Computed values

Au3SnSb2 in I4/mmm by DFT-r2SCAN -> cell volume V 279.7 Å³, number of formula units Z 2
NaNCO in Cmcm by DFT-r2SCAN -> unit cell volume (Z = 4) 226.5 Å³
MgZn3Te4 in Amm2 by PET-OMat-S (machine-learned potential) -> volume of the unit cell 493.0 Å³, number of atoms in the cell 16
V2AlC MAX phase by AM05 -> cell volume V 93.28 Å³, number of atoms in the cell 8
Cu2ZnSnS4 in I-4 by DFT-r2SCAN -> cell volume 317.0 Å³, number of atoms in the cell 16
MoSi2-type Ti2Pd by optB88-vdW -> unit cell volume (Z = 2) 96.51 Å³
tetragonal SrPd2Cd2 in I4/mmm by r2SCAN+rVV10 -> unit-cell volume (Z = 2) 230.2 Å³, volume per atom 23.02 Å³
tetragonal HfNbCN in P4/mmm by DFT-PBEsol -> conventional cell volume (4 atoms) 44.80 Å³